hexagonal Ni3Co (P6_3/mmc) by DFT-r2SCAN => unit cell volume (8 atoms) 84.72 Å³
hexagonal Ge3As4 (P6_3/m) by PET-MAD-S 1.6 (machine-learned potential) => conventional cell volume (Z = 2) 378.8 Å³
CdHgZn4S6 (P3m1) by DFT-r2SCAN => unit-cell volume 257.9 Å³, number of formula units Z 1
Mo4B2SnGe (P-6m2) by DFT-HSE06 => cell volume V (8 atoms) 112.3 Å³